Task: estimate the r²SCAN result for CaVB₄ [P6/mmm].
Answer: heat of formation -0.52 eV atom⁻¹